Calculated properties

## As2SeS2 in P21/c, Se vacancy, in the growth that favours it most
r²SCAN+rVV10 with HSE06 band edges results
remark: further charges may be stable
defect formation energy at mid-gap: 1.51 eV

## ZnAlAsSe in R3m, Zn vacancy, defect formation energy minimized over growth conditions
r²SCAN with HSE06 band edges results
remark: further charges may be stable
defect formation energy at mid-gap: 1.20 eV